Compound, Space group, System, Theory, Remark, Result
AsPbPd5, "P4/mmm, #123", -2.4% biaxial strain in the (001) plane, GGA-PBEsol, -, optical reflectivity at a wavelength of 589 nm 64.01 %; real part of the complex refractive index at 589 nm 3.138; extinction coefficient k at 589 nm 4.214; real part of the complex refractive index at 193 nm 1.500; extinction coefficient k at 193 nm 1.782
BeHgTe2, "I-42d, #122", "F incorporated on the Te sublattice (FTe), in the growth that favours it most", r2SCAN+rVV10 with HSE06 band edges, -, E_form (EF at midgap) 1.73 eV
YAuGe, P63mc, -, revPBE+D3, -, formation energy -0.89 eV atom⁻¹
Co3NbRu3Ta, "P4mm, #99", -, GGA-PBEsol, -, lowest zone-center optical phonon frequency (negative if imaginary) 125.1 cm-1; ρph(300 K) in the ab plane 23.63 uOhm cm; phonon resistivity ρph parallel to c at T = 300 K 33.75 uOhm cm; λe-ph 0.616; electron mean free path λ (300 K) 4.190 nm
chalcopyrite In0.5Ga0.5As, -, Mg incorporated on the In sublattice (MgIn), HSE, -, (0/−) thermodynamic transition level above the valence band edge 0.02 eV; (0/−) thermodynamic transition level below the conduction band edge 0.84 eV
Co2MoNb3, "Fmm2, #42", -, r²SCAN, -, CIE 1976 lightness 83; redness (a*) 2; b* value 2; C* 3
P63/mmc InSe (0001) covered by P63/mcm Y5Ge3 (0001), -, -, r2SCAN+rVV10, -, shortest distance across the interface 2.81 Å; dipole-induced potential shift at the interface -2.85 eV
BeHg6Te7, "R3m, #160", -, r²SCAN, -, lowest zone-center optical phonon frequency (negative if imaginary) 13.88 cm-1
TiSn3S6Se2, C2, -, rev-vdW-DF2, doubtful: it includes the strain energy of another functional's geometry, formation energy -0.59 eV atom⁻¹
La4PSeTe2, "P2/m, #10", -, r2SCAN+rVV10, -, "absorption cross section per particle volume (C_abs/V) for a small sphere immersed in water, 400 to 700 nm 11 μm²/μm³; absorption cross section per particle volume (C_abs/V) for a small sphere immersed in water, 700 to 1350 nm 22 μm²/μm³"
Ag2CdGeS4, "Pmn21, #31", -, HSE06 + SOC, -, intrinsic Seebeck coefficient along the a axis at 900 K -487 uV/K; undoped b-axis Seebeck coefficient at 900 K -856 uV/K; Seebeck coefficient along c at zero doping and T = 900 K -867 uV/K
amorphous ZrSiO4, -, "interstitial B, mean over sites", HSE, this method failed its lab check; a learned potential made the glass, (3+/2+) thermodynamic transition level above the valence band edge 4.17 eV; (3+/2+) thermodynamic transition level below the conduction band edge 1.40 eV; (2+/+) thermodynamic transition level above the valence band edge 3.69 eV; (2+/+) thermodynamic transition level below the conduction band edge 1.87 eV; (3+/+) thermodynamic transition level above the valence band edge 3.93 eV; (3+/+) thermodynamic transition level below the conduction band edge 1.64 eV
BaMg2P2, "I4/mmm, #139", "(103) facet, outermost layer Mg, subsurface P", r²SCAN, -, surface energy σ 0.60 J/m²
Ag2BeGeS4, "I-4, #82", Ge-on-Be antisite defect (GeBe), HSE, further charges may be stable, (2+/0) thermodynamic transition level above the valence band edge 1.32 eV; (2+/0) thermodynamic transition level below the conduction band edge 1.34 eV; (0/2−) thermodynamic transition level above the valence band edge 2.65 eV; (0/2−) thermodynamic transition level below the conduction band edge 0.01 eV
Au3In4La, "P4/mmm, #123", (101) facet, r²SCAN, -, workfunction 3.69 eV
AgSbTe3, C2, -, HSE06+D3, -, formation energy -0.07 eV atom⁻¹